{"compound": "Sr2Co(SeO3)2Cl2", "space_group": "P21/c", "method": "HSE06", "ε_inf": 3.27, "refractive index (RI)": 1.81, "birefringence": 0.090, "optical reflectivity at photon energies below Eg": 0.083, "electronic polarisability [Å³ per formula unit]": 21.9}
{"compound": "Ag3SiP7", "space_group": "No. 11", "method": "HSE06 + SOC", "undoped thermopower at 600 K with ∇T along the direction of best electrical conduction [μV K⁻¹]": 78, "undoped thermopower at 900 K with ∇T along the direction of best electrical conduction [μV K⁻¹]": 76, "Seebeck coefficient α without doping (second most conductive axis, T = 600 K) [μV K⁻¹]": -478, "Seebeck coefficient α without doping (second most conductive axis, T = 900 K) [μV K⁻¹]": -336, "Seebeck coefficient α without doping (third most conductive axis, T = 600 K) [μV K⁻¹]": -126, "Seebeck coefficient α without doping (third most conductive axis, T = 900 K) [μV K⁻¹]": -89}